{"compound": "Co3PtN", "space_group": "Pm-3m", "system": "(001) plane strained biaxially by -2%", "method": "DFT (PBEsol)", "lowest optical phonon at the zone centre (negative if imaginary) [cm⁻¹]": 73.76}
{"compound": "GaAl3As3Sb", "space_group": "P3m1", "method": "PET-MAD-S 1.6 (machine-learned potential)", "lowest optical phonon at the zone centre (negative if imaginary) [cm⁻¹]": 47.81}
{"compound": "ZrNbAs", "space_group": "I4/mmm", "system": "biaxially strained by +1.6% in the (001) plane, cell otherwise fixed", "method": "hybrid DFT (HSE06)", "lowest optical phonon at the zone centre (negative if imaginary) [cm⁻¹]": 112.7}
{"compound": "Mg4SnSe2Te3", "space_group": "R3m", "system": "+2% biaxial strain in the (0001) plane, other dimensions held", "method": "DFT (PBEsol)", "lowest optical phonon at the zone centre (negative if imaginary) [cm⁻¹]": 43.11}
{"compound": "K3RbGe2As4", "space_group": "Cm", "system": "under uniaxial strain of +1% in the [100] direction", "method": "DFT (r2SCAN)", "lowest optical phonon at the zone centre (negative if imaginary) [cm⁻¹]": 59.95}
{"compound": "kesterite Ag2ZnSiS4", "system": "under uniaxial strain of +1.6% in the [110] direction", "method": "DFT (r2SCAN)", "lowest optical phonon at the zone centre (negative if imaginary) [cm⁻¹]": 30.27}
{"compound": "GdAgGa2Al", "space_group": "I-4m2", "method": "DFT (PBEsol)", "lowest optical phonon at the zone centre (negative if imaginary) [cm⁻¹]": 68.97}
{"compound": "Pt3Zn2Al", "space_group": "Cmmm", "method": "hybrid DFT (HSE06)", "lowest optical phonon at the zone centre (negative if imaginary) [cm⁻¹]": -41.81}
{"compound": "8H-SiC", "space_group": "P63mc", "method": "DFT (r2SCAN)", "lowest optical phonon at the zone centre (negative if imaginary) [cm⁻¹]": 115.2, "mean lattice thermal conductivity at 300 K [W/(m K)]": 344.1, "lattice thermal conductivity across the c axis at 300 K [W/(m K)]": 387.9, "lattice thermal conductivity along the c axis at 300 K [W/(m K)]": 256.4, "mean lattice thermal conductivity at 300 K with a single isotope of each element [W/(m K)]": 389.9, "experimental value": "SiC (6H, P63mc): thermal conductivity 4.9 W/(cm K) (single crystal, in the basal plane, 300 K, n-type, N impurity 1e17 per cm3, longitudinal heat flow), thermal conductivity 273 W/(m K) (single crystal, along c, 300 K, semi-insulating); SiC (hexagonal (listed as wurtzite), P63mc): thermal conductivity 4.9 W/(cm K)"}
{"compound": "WSn3S3Se5", "space_group": "P3m1", "method": "rVV10", "lowest optical phonon at the zone centre (negative if imaginary) [cm⁻¹]": 15.63}
{"compound": "Na2ScSbS4", "space_group": "P2/m", "method": "DFT (r2SCAN)", "lowest optical phonon at the zone centre (negative if imaginary) [cm⁻¹]": 60.27, "mean electronic relative permittivity": 7.122, "long-wavelength refractive index (mean over directions)": 2.669}